Calculated properties

LDA run on Y₂Au₂ZnHg₂ (Cm) (remark: doubtful: it includes the strain energy of another functional's geometry) finished: enthalpy of mixing ΔH_mix from the C2/m end members Y₂Au₂Zn₃ and Y₂Au₂Hg₃ = -10.48 meV per atom